Calculated properties

Task: estimate the DFT-r2SCAN result for quartz-type BAsO4 (P3121).
Answer: unit-cell volume 186.3 Å³ and number of atoms in the cell 18

Q: What does DFT-HSE06 give for BiInNi<sub>3</sub> (Pnma)?
A: The unit cell volume is 311.8 Å³ and the number of formula units Z is 4.

Q: What does DFT-r2SCAN give for Fe4BeGeB2 (I4/mcm)?
A: The conventional cell volume is 306.9 Å³, the number of formula units Z is 4 and the volume per atom is 9.590 Å³.

Q: What does CHGNet 0.3.0+D3(BJ) (machine-learned potential) give for cadmium iodide (CdI<sub>2</sub>) (R-3m)?
A: The unit-cell volume (hexagonal axes, 27 atoms) is 966.7 Å³.

Task: estimate the B3LYP result for NaCd<sub>11</sub>C<sub>12</sub>N<sub>24</sub> (C2/m).
Answer: unit cell volume 1324 Å³ and number of formula units Z 2

Q: What does r2SCAN+U+rVV10 give for cobalt hydroxide fluoride (Co(OH)F) (Pnma)?
A: The cell volume (16 atoms) is 148.2 Å³.

Task: estimate the DFT-PBEsol result for PdCo3 (P-6m2).
Answer: volume of the unit cell 46.59 Å³ and number of atoms in the cell 4

Q: What does r2SCAN+rVV10 give for Sc<sub>4</sub>MgYSe<sub>8</sub> (R3m)?
A: The cell volume (hexagonal axes) is 1073 Å³ and the number of atoms in the cell is 42.

Task: estimate the AM05 result for Pb<sub>5</sub>SrTe<sub>6</sub> (C2/m).
Answer: unit cell volume (Z = 2) 824.3 Å³

Q: What does DFT-PBEsol give for Zr2NbVW2 (C2/m)?
A: The conventional cell volume is 215.1 Å³ and the number of formula units Z is 2.

Task: estimate the DFT-r2SCAN result for MnTi$_6$C$_3$O$_6$ (P-31m).
Answer: volume of the conventional unit cell 176.2 Å³, number of atoms in the cell 16 and volume per atom 11.01 Å³

Q: What does GFN1-xTB (tight binding) give for Mo<sub>2</sub>S<sub>3</sub>Se (P3m1) (remark: doubtful: it relaxed to a cell whose proportions differ from the given one's by over 8%)?
A: The unit-cell volume is 110.7 Å³ and the number of formula units Z is 1.